DFT results

ZnFe(O2)F5 [Imma] | r2SCAN+U | energy above the hull (EAH): 71 meV per atom | density: 3.36 g/cm3
nickelic oxide (Ni2O3) [R-3, rhombohedral], double counting: following, bands: r2scan, kelvin: 600 | r2SCAN+DMFT at 600 K, paramagnetic | PM-phase electronic gap within DMFT: 1.2 eV | largest screened local moment along one axis from paramagnetic DMFT: 1.74 μB | largest unscreened (instantaneous) local moment along one axis within DMFT: 1.83 μB